First-principles data

DFT (r2SCAN) run on KNaNdTaO5 (P4/nmm, tetragonal) finished: static dielectric constant κ = 12.3
r²SCAN+U+rVV10 run on Fe3(PO4)2·8H2O (C2/m, monoclinic) (remark: the magnetic order is undecided) finished: magnetic moment per atom = 0.11 μB/atom